r²SCAN predicts that YSc2B6 (P6/mmm) has a unscreened plasma energy of free electrons of 5.10 eV, a least unscreened plasma energy over polarisations of 4.91 eV, a lowest plasmon of 1.35 eV, a width of clear window above plasmon of 0.00 eV, a sunlight absorbed by an opaque piece of 52 % and a daylight through a 10 nm film of 40 %.
PET-OMat-S (machine-learned potential) predicts that Ca2NiPd (Immm) has a volume of 21.1 Å³ per atom.